Calculations on TiCoNiSi3 (space group #160) with PET-OMat-S (machine-learned potential) yield a volume of the unit cell (hexagonal axes) of 247.9 Å³ and a number of formula units Z of 3. Calculations on γ-TiAl (space group P4/mmm) with PET-MAD-S 1.6 (machine-learned potential) yield a unit cell volume (Z = 1) of 32.19 Å³. With HSE06, we obtain for half-Heusler TiPdSn (space group #216) a volume of the conventional unit cell of 232.3 Å³ and a number of atoms in the cell of 12. Calculations on kesterite copper zinc tin sulphide with PBE yield a cell volume V of 327.6 Å³ and a number of atoms in the cell of 16.